First-principles data

Within r2SCAN meta-GGA, Pd4Zn5Al [C2/m] is found to have a Drude plasma frequency of 6.95 eV, a Fermi-surface rms average of vF of 9.68 ×10⁵ m/s, a figure of merit ρ0λ of 10.3 ×10⁻¹⁶ Ω m², a lowest Drude plasma frequency of 6.00 eV, a largest intraband plasma frequency of 7.46 eV and a ρ0λ along the best axis of 8.75 ×10⁻¹⁶ Ω m². Ti8VBi2 [C2/m] was studied in r2SCAN meta-GGA, where its Drude plasma frequency equals 1.21 eV, its Fermi-surface rms average of vF equals 1.37 ×10⁵ m/s, its figure of merit ρ0λ equals 50.7 ×10⁻¹⁶ Ω m², its lowest Drude plasma frequency equals 1.08 eV, its largest intraband plasma frequency equals 1.38 eV and its ρ0λ along the best axis equals 41.6 ×10⁻¹⁶ Ω m².